- Hf2ZrTiS4Se4 in C2/m: HSE06+D3(BJ) formation energy -1.62 eV atom⁻¹